First-principles data

HSE06 hybrid DFT gives a substitutional Be impurity at the Ga site neighboring a substitutional Be impurity at the Ga site in gallium mononitride a metastable (0/-1) level relative to the valence band maximum of 0.55 eV and a metastable (0/-1) level's depth below the conduction band minimum of 2.64 eV.

r2SCAN meta-GGA gives a substitutional Zr impurity at the Si site neighboring a substitutional Mg impurity at the Si site in quartz (silicon(IV) oxide) in P3₂21, no. 154 a metastable (-1/-2) level relative to the valence band maximum of 2.71 eV.

r2SCAN meta-GGA predicts that Sn on Hf's site next to Zr on Hf's site in monoclinic HfO2 in P21/c has a metastable (0/-1) level relative to the valence band maximum of 3.99 eV and a metastable (-1/-2) level relative to the valence band maximum of 3.60 eV.

r2SCAN meta-GGA predicts that a substitutional La impurity at the Zr site neighboring a substitutional Al impurity at the Hf site in ordered Hf₀.₅Zr₀.₅O₂ in Pc, no. 7 (ordered alloy structure) (remark: Al_Hf–La_Zr can rearrange into a lower defect) has a metastable (-1/-2) level relative to the valence band maximum of 0.67 eV.